Ti8SnBi2 [C2/m] by r²SCAN => net moment 0.00 μB/formula unit
trigonal Ga<sub>3</sub>MgLa<sub>3</sub>Ge<sub>2</sub>O<sub>14</sub> [P321] by r²SCAN => net moment 0.00 μB/formula unit
trigonal GaCoSrO<sub>6</sub> [P312] by r²SCAN (remark: another spin order may be lower) => net moment 4.00 μB/formula unit
K2MoBr5Cl [C2] by r2SCAN+U+rVV10 => net moment 0.00 μB/formula unit
trigonal PtBa<sub>2</sub> [P-3m1] by r2SCAN+rVV10 => net moment 0.00 μB/formula unit
tetragonal AlGa<sub>2</sub>Mn<sub>5</sub> [I4/mmm] by HSE06 (remark: not the ground state) => net moment 16.42 μB/formula unit
monoclinic GaIn<sub>3</sub>N<sub>4</sub> [Cm] by r²SCAN => net moment 0.00 μB/formula unit
rhombohedral Co<sub>10</sub>MoNb [R-3] by PBEsol (remark: another spin order may be lower) => net moment 9.78 μB/formula unit
rhombohedral MoCr<sub>3</sub>O<sub>6</sub> [R-3] by r2SCAN+U => net moment 0.00 μB/formula unit
cubic AlCu [P2<sub>1</sub>3] by PBEsol => net moment 0.00 μB/formula unit
cubic Rh<sub>2</sub>YLi [Fm-3m] by PBE => net moment 0.00 μB/formula unit
Pb2(PO4)I [P-1] by r²SCAN => net moment 0.00 μB/formula unit
orthorhombic Ag<sub>4</sub>Ba<sub>7</sub>Ge<sub>6</sub> [Cmmm] by PBE => net moment 0.00 μB/formula unit
orthorhombic SnInAu<sub>3</sub>Ni<sub>3</sub> [Pmm2] by r²SCAN (remark: another spin order may be lower) => net moment 0.97 μB/formula unit
orthorhombic Mo<sub>2</sub>HfO<sub>8</sub> by r²SCAN => net moment 0.00 μB/formula unit
AuGa2 [Fm-3m] by r²SCAN => net moment 0.00 μB/formula unit
tetragonal Sn<sub>2</sub>ZnMgSr [P4/nmm] by r²SCAN => net moment 0.00 μB/formula unit
trigonal RhFe<sub>2</sub> [P-3m1] by r²SCAN => net moment 7.0 μB/formula unit
tetragonal Pt<sub>3</sub>Nb [I4/mmm] by r²SCAN => net moment 0.00 μB/formula unit
Ruddlesden-Popper ZrBa<sub>2</sub>O<sub>4</sub> [I4/mmm] by r2SCANh => net moment 0.00 μB/formula unit
full-Heusler Co<sub>2</sub>MnSb by PBEsol => net moment 5.92 μB/formula unit
monoclinic V<sub>7</sub>LiO<sub>12</sub> [C2/m] by r²SCAN (remark: another spin order may be lower) => net moment 0.62 μB/formula unit
tetragonal In<sub>2</sub>AgSbTe<sub>2</sub> [I-4m2] by r2SCAN+rVV10 => net moment 0.00 μB/formula unit
tetragonal Ni<sub>12</sub>Pd<sub>3</sub>Mn [P4/mmm] by optB88-vdW (remark: another spin order may be lower) => net moment 11.80 μB/formula unit